First-principles data

We ran PBE+U on RbFeB3O6 [P-1] and found that its cell volume V (22 atoms) is 310.2 Å³.
When WMoS2Te2 [P-6m2] is calculated with PBE+D3(BJ), the unit cell volume is 122.6 Å³ and the number of formula units Z is 1.
When MgAg2TiS4 [I-42m] is calculated with DFT-LDA, the conventional cell volume (16 atoms) is 339.3 Å³.
We ran PET-OMat-S (machine-learned potential) on Pd3Ni [C2/c] and found that its cell volume V is 228.9 Å³ and its number of atoms in the cell is 16.